Calculated properties

Formula & Space group & System & Functional & Remark & Substitution energy [eV] \\
\hline
Hf₅Ge₃ & P6₃/mcm & Sb substituting for Ge (SbGe), 1/12 substitution & PBEsol & - & 0.8 \\
MgScCo₄B₄ & P4/mmm & Zn substituting for Mg (ZnMg), 1/4 substitution & HSE06 & - & 0.7 \\
Ba3CaPd & R-3m & La substituting for Ca, 1 in 7 & r2SCAN & - & 1.1 \\
CaMgAgGa & F-43m & Au substituting for Ag (AuAg), 1/8 substitution & LDA & doubtful: it includes the strain energy of another functional's geometry & -0.8 \\